{"formula": "rhombohedral GaAlAsP", "sg": "R3m, no. 160", "xc": "HSE06", "optical dielectric constant": 8.66, "refractive index": 2.94, "optical birefringence": 0.012, "sub-bandgap reflectance": 0.243, "αel [Å³ per formula unit]": 14.8}
{"formula": "Ba2YFeO5", "sg": "P21/c", "xc": "HSE06", "optical dielectric constant": 3.80, "refractive index": 1.95, "optical birefringence": 0.035, "sub-bandgap reflectance": 0.104, "αel [Å³ per formula unit]": 17.3}
{"formula": "SrAu2SiSe4", "sg": "I222", "xc": "r²SCAN and r²SCAN+rVV10", "optical dielectric constant": 6.89, "ionic contribution to the dielectric constant": 10.3, "refractive index": 2.62, "optical birefringence": 0.371, "sub-bandgap reflectance": 0.201, "αel [Å³ per formula unit]": 32.8}
{"formula": "trigonal AgAsTeO₆", "sg": "P-31c, no. 163", "xc": "r2SCAN", "optical dielectric constant": 4.01, "ionic contribution to the dielectric constant": 5.27, "refractive index": 2.00, "optical birefringence": 0.186, "sub-bandgap reflectance": 0.112, "αel [Å³ per formula unit]": 13.9}